Simulation summary

Task: estimate the HSE12s result for BiMn3I3 (Pm, monoclinic) (at the lattice parameters of Zn3BiI3).
Answer: magnetization M 2.14 Bohr magnetons per atom

Task: estimate the r2SCAN result for Ir2CrV (P4/mmm, tetragonal).
Answer: formation energy from the elements -0.41 eV/atom